## tetragonal SmBi2O4Cl in P4/mmm
r²SCAN shifted to the HSE06 gap results
n⊥c (λ = 589 nm): 2.34
refractive index along the c axis at 589 nm: 2.25